Simulation summary

InTlCl6 (space group R-3); HSE06; calculated E_gap: 2.47 eV
Ca2Ag3La (space group P4/mmm); SevenNet-0 (machine-learned potential); lowest ω_opt(Γ) (< 0 if imaginary): 43.53 1/cm
Pt8Si2B (space group C2/m); r2SCAN; real dielectric function ε_1(633 nm): -6.0; imaginary permittivity ε″ at 633 nm: 23
Ni2Rh6Pd (space group C2/m); r2SCAN; μ_0M_s: 0.50 T; spin polarization at E_F: 12 %
Ba2Ca2As2O (space group I4/mmm); r²SCAN+rVV10; first-order pressure coefficient of the electronic gap: -53.8 meV/GPa; calculated ∂E_g/∂(ln V): 2.75 eV; calculated direct-gap volume deformation potential a_V: 2.75 eV; hydrostatic bulk modulus: 51.1 GPa
KGdP4O12 (space group C2/c); r2SCAN; first-order pressure coefficient of the electronic gap: 78.3 meV/GPa; calculated ∂E_g/∂(ln V): -2.68 eV; calculated direct-gap volume deformation potential a_V: -2.74 eV; volume scaling exponent of the magnetic moment: 0.00; hydrostatic bulk modulus: 34.3 GPa
NbCu7 (space group Fm-3m); HISS (remark: doubtful); volume: 13.2 Å^3/atom
PbBiMnO6 (space group P-31c); r2SCAN; Pb 6s electron count per atom (filled states): 1.5; Pb 6s-band center vs. E_F (occupied states): -6.36 eV; Pb 6p electron count per atom (filled states): 0.9; Pb 6p-band center vs. E_F (occupied states): -4.35 eV; Bi 6s electron count per atom (filled states): 1.0; Bi 6s-band center vs. E_F (occupied states): -9.82 eV